Simulation summary

CdSnZn2Te4 [I-4], -0.75% uniaxial strain along [001] by PET-OMat-S (machine-learned potential) => wavenumber of the lowest-lying optical phonon at the Brillouin zone centre (negative if imaginary) 41.05 cm-1